Computed values

HSE06+D3(BJ) gives Hg4TeSe3 (space group Pm) an electron effective mass of 0.14 mₑ.
r²SCAN gives Cs3EuF7 (space group No. 8) an electron effective mass of 33.00 mₑ.
r²SCAN+rVV10 gives Cl4CsOV (space group No. 5) an electron effective mass of 5.80 mₑ.
r²SCAN predicts that Mg2S2SeTeZn2 (space group No. 25) (superlattice with a 1 + 1 repeat) has an electron effective mass of 0.21 mₑ.
GGA-PBEsol gives Al2Ga2S5Se (space group No. 5) an electron effective mass of 0.43 mₑ.
r²SCAN gives Mg2Ta2O7 (space group P-1) an electron effective mass of 1.80 mₑ.
r²SCAN gives GdErAg2S4 (space group Cmm2) an electron effective mass of 0.59 mₑ.
r²SCAN+rVV10 predicts that hexagonal cadmium telluride has an electron effective mass of 0.10 mₑ. Measurements on CdTe (zincblende, F-43m) find an electron mass of 0.096 m_e (298 K).
LDA predicts that BrH3LiN (space group No. 4) has an electron effective mass of 0.43 mₑ.
r²SCAN predicts that glaserite-type K3LuO8V2 has an electron effective mass of 1.90 mₑ.
r²SCAN predicts that aluminum monoxide (AlO) (space group No. 44) (remark: doubtful) has an electron effective mass of 0.70 mₑ.
SCAN gives AuVO3 (space group R-3) an electron effective mass of 2.02 mₑ.
r²SCAN predicts that HfLa2MgO6 (space group No. 146) (remark: doubtful) has an electron effective mass of 2.55 mₑ.
r²SCAN+rVV10 predicts that tribromofluoromethane (CBr3F) (space group No. 62) has an electron effective mass of 3.30 mₑ.
r²SCAN gives cadmium metastannate (CdSnO3) (space group No. 63) an electron effective mass of 0.18 mₑ.
r²SCAN+U+rVV10 gives Li2TlMnCl6 (space group P-1) an electron effective mass of 1.70 mₑ.